## Pd₆Au₃In (P2₁/m)
r²SCAN results
density of states at the Fermi level: 0.50 per eV per atom

## BaSn2Bi (Cmcm)
r2SCAN+rVV10 results
density of states at the Fermi level: 0.32 per eV per atom

## Ru₂RhGa₃ (Cmmm)
r²SCAN results
density of states at the Fermi level: 0.53 per eV per atom

## VW₇ (P4/mmm)
r²SCAN results
density of states at the Fermi level: 0.36 per eV per atom

## VCrB₄ (I-4m2)
r²SCAN results
density of states at the Fermi level: 0.32 per eV per atom

## Ba₅Ag₆ (Cmmm)
r²SCAN results
density of states at the Fermi level: 0.61 per eV per atom

## Ca₂MgCu₂ (Immm)
r²SCAN results
density of states at the Fermi level: 0.61 per eV per atom

## Ti3Zn (Pmmn)
r²SCAN results
density of states at the Fermi level: 0.65 per eV per atom

## Ti₈VGe₂ (C2/m)
r²SCAN results
density of states at the Fermi level: 0.81 per eV per atom

## Zr₁₃Ti₂ (P-1)
r²SCAN results
density of states at the Fermi level: 0.89 per eV per atom

## W₂Ni₆Ru (C2/m)
r²SCAN results
density of states at the Fermi level: 0.75 per eV per atom

## Fe5Ge3 (C2/c)
r²SCAN results
density of states at the Fermi level: 0.50 per eV per atom